{"formula": "BaCuIn4", "sg": "Pmma", "xc": "r2SCAN", "density of states at the Fermi level [per eV per atom]": 0.33}
{"formula": "CrRuIr4", "sg": "C2/m", "xc": "r2SCAN", "density of states at the Fermi level [per eV per atom]": 0.90}
{"formula": "Y2CoRuGa", "sg": "Imm2", "xc": "r2SCAN", "density of states at the Fermi level [per eV per atom]": 0.64}
{"formula": "LaPd2In", "sg": "P63/mmc", "xc": "r2SCAN", "density of states at the Fermi level [per eV per atom]": 0.49}
{"formula": "NbTcSi", "sg": "P-62m", "xc": "r2SCAN", "density of states at the Fermi level [per eV per atom]": 0.79}
{"formula": "ordered ScSb0.5P0.5", "sg": "P63/mmc", "xc": "r2SCAN", "density of states at the Fermi level [per eV per atom]": 0.23}
{"formula": "Ca3V2Cu2P4", "sg": "P-3m1", "xc": "r2SCAN", "density of states at the Fermi level [per eV per atom]": 0.32}
{"formula": "MnHf3N4", "sg": "I4/mmm", "xc": "r2SCAN", "density of states at the Fermi level [per eV per atom]": 0.21}
{"formula": "Mn2Fe", "sg": "P-62m", "xc": "r2SCAN", "density of states at the Fermi level [per eV per atom]": 0.36}
{"formula": "La6CoIrIn2", "sg": "I4/mmm", "xc": "r2SCAN", "density of states at the Fermi level [per eV per atom]": 0.97}
{"formula": "SrCaPd4Ge2", "sg": "P-6m2", "xc": "r2SCAN", "density of states at the Fermi level [per eV per atom]": 0.48}
{"formula": "SrPd4Si2", "sg": "P42/mnm", "xc": "r2SCAN", "density of states at the Fermi level [per eV per atom]": 0.52}
{"formula": "Li3Pd2Ga3", "sg": "R3m", "xc": "r2SCAN", "density of states at the Fermi level [per eV per atom]": 0.30}
{"formula": "Pd3InSb8", "sg": "R-3", "xc": "r²SCAN+rVV10", "density of states at the Fermi level [per eV per atom]": 0.47}
{"formula": "Ba2Au6Ga", "sg": "P-3m1", "xc": "r2SCAN", "density of states at the Fermi level [per eV per atom]": 0.34}
{"formula": "K6NbP4", "sg": "P63mc", "xc": "r²SCAN+rVV10", "density of states at the Fermi level [per eV per atom]": 0.90}
{"formula": "Sr4Cu3Au", "sg": "Pmm2", "xc": "r2SCAN", "density of states at the Fermi level [per eV per atom]": 0.58}
{"formula": "La2MgPt3Zn4", "sg": "P-4m2", "xc": "r2SCAN", "density of states at the Fermi level [per eV per atom]": 0.51}
{"formula": "BaTa5O8", "sg": "P4/m", "xc": "r2SCAN", "density of states at the Fermi level [per eV per atom]": 0.13}
{"formula": "Sr3La3MgTe8", "sg": "R-3m", "xc": "r²SCAN+rVV10", "density of states at the Fermi level [per eV per atom]": 0.28}
{"formula": "La5ON4", "sg": "Immm", "xc": "r2SCAN", "density of states at the Fermi level [per eV per atom]": 0.18}
{"formula": "NiSnS", "sg": "P213", "xc": "r2SCAN", "density of states at the Fermi level [per eV per atom]": 0.10}
{"formula": "SrPdCu2Si", "sg": "Imm2", "xc": "r2SCAN", "density of states at the Fermi level [per eV per atom]": 0.49}
{"formula": "NiCu2Al4", "sg": "I4/mmm", "xc": "r2SCAN", "density of states at the Fermi level [per eV per atom]": 0.22}
{"formula": "Sc2Co2Sn", "sg": "C2/c", "xc": "r2SCAN", "density of states at the Fermi level [per eV per atom]": 0.45}
{"formula": "La4Bi3", "sg": "I-43d", "xc": "r²SCAN+rVV10", "density of states at the Fermi level [per eV per atom]": 0.68}
{"formula": "plutonium (Pu)", "sg": "P21/m", "xc": "r2SCAN", "density of states at the Fermi level [per eV per atom]": 1.92}
{"formula": "Nb3Rh4Pd", "sg": "Pmma", "xc": "r2SCAN", "density of states at the Fermi level [per eV per atom]": 0.65}
{"formula": "dimolybdenum nitride (Mo2N)", "sg": "Pbcn", "xc": "r2SCAN", "density of states at the Fermi level [per eV per atom]": 0.62}
{"formula": "Sr2CoO4", "sg": "I4/mmm", "xc": "r²SCAN+U", "density of states at the Fermi level [per eV per atom]": 0.092}
{"formula": "La12Co5Zn", "sg": "Immm", "xc": "r2SCAN", "density of states at the Fermi level [per eV per atom]": 0.69}
{"formula": "La2Ga3Al3", "sg": "P-6m2", "xc": "r2SCAN", "density of states at the Fermi level [per eV per atom]": 0.31}